Computed values

At the PBE+U level, NiCoK$_2$F$_6$ (space group Fm-3m) (remark: another spin order may be lower) shows a magnetic moment of 1.0 μB per formula unit.
At the r2SCAN+rVV10 level, BiNaP$_2$Se$_6$ (space group P2$_1$) shows a net magnetisation per formula unit of 0.00 μB.
According to r2SCAN meta-GGA, olivine-type ZnLu$_2$S$_4$ has a total moment μ$_{tot}$ of 0.00 μB per formula unit.
At the r2SCAN+U level, V$_3$Ba$_2$Cs$_2$F$_{12}$ (space group R-3m) (remark: the magnetic order is undecided) shows a net moment of 3.00 μB/formula unit.
At the HSE06 hybrid DFT level, ZnCo$_2$Lu$_3$ (space group P4/mmm) (remark: another spin order may be lower) shows a total magnetic moment of 1.21 μB per formula unit.
At the r2SCAN+rVV10 level, Bi$_4$Ag$_3$La$_3$ (space group I-43d) shows a net magnetic moment of 0.00 μB per formula unit.
At the r2SCAN meta-GGA level, ZnFrF$_4$ (space group I4/mcm) shows a net magnetisation per formula unit of 0.00 μB.
According to r2SCAN+rVV10, HgV2Te4 (space group C2/m) has a magnetic moment of 0.00 μB/formula unit.